Simulation summary

CaMgTi2O6 (R3), interstitial Li by the study of a defect (r²SCAN, against HSE06's band edges) → defect formation energy at mid-gap under the most favorable growth conditions -0.74 eV, formation energy of the interstitial with the Fermi level at midgap, referenced to the pure element -1.97 eV
Ba₃InSe₄Br (I4/mcm, tetragonal), Sn-on-In substitution, defect formation energy minimized over growth conditions by r²SCAN+rVV10 with HSE06 band edges → defect formation energy of the +1 charge state for E_F at the valence band edge -1.25 eV, defect formation energy of the 0 charge state for E_F at the valence band edge 0.93 eV, defect formation energy of the -1 charge state for E_F at the valence band edge 3.18 eV
monoclinic NdPO₄, T = 600 K by r²SCAN → lattice thermal conductivity κ_L in the a direction 2.4 W/(m·K), lattice contribution to the b-axis thermal conductivity 2.0 W/(m·K), lattice thermal conductivity along the c axis 2.2 W/(m·K)
SrLu₂O₄ (Fd3̄m, cubic) by r²SCAN → V_zz(Sr) 0.00 ×10²¹ V/m², V_zz(Lu) -21.1 ×10²¹ V/m², Lu quadrupolar asymmetry parameter η_Q 0.00, absolute value of the nuclear quadrupole coupling constant of lutetium 1780 MHz, max. NQR freq. (Lu) 381 MHz, V_zz(O) -2.32 ×10²¹ V/m²